| Compound | Symmetry | System | Theory | Remark | Result |
|---|---|---|---|---|---|
| CsSrMoF6 | Imma | - | r2SCAN+U | - | effective mass of electrons 1.30 m₀ |
| LiPbNpO5 | C2/c | - | r2SCAN | - | principal EFG component V_zz at the Np site 61.7 ×10²¹ V/m²; (V_xx − V_yy)/V_zz at the Np site 0.98 |
| CsRbPb2I6 | Pmn21 | - | PBEsol | - | average high-frequency dielectric constant 5.066; static refractive index n(0) averaged over directions 2.251 |
| Cu3In2GaSe6 | C2 | substitutional magnesium on the gallium site | r2SCAN with HSE06 band edges | - | trap level E_t − E_v (0/-) 0.04 eV; trap depth E_c − E_t (0/-) 0.91 eV |
| BaThBr6 | Pmma | - | r2SCAN+rVV10 | - | avg. Bader charge (Ba) 1.55 e; avg. Bader charge (Th) 2.49 e; avg. Bader charge (Br) -0.67 e |
| YZrAs | - | film with its surfaces parallel to the (100) planes, thickness t ≈ 8 Å (ordered-cell indices), Tb substitution at the outermost Y sites | PBEsol | - | net spin moment 1.14 Bohr magnetons per atom |
| MnTa2O6 | Pbcn | - | r2SCAN+U shifted to the HSE06 gap | - | direct absorption onset at α = 1 μm⁻¹ 3.35 eV; calculated absorption onset relative to the band gap 0.14 eV; direct absorption onset at α = 10 μm⁻¹ 3.79 eV; optical absorption coefficient for vertical transitions at a wavelength of 589 nm 0.00 per μm; theoretical maximum power conversion efficiency of a 0.5 μm thick solar cell from direct absorption 1.9 % |
| Mo3Al | Fm-3m | - | RPA@PBEsol | doubtful: it includes the strain energy of another functional's geometry | ΔE_f 0.03 eV/atom |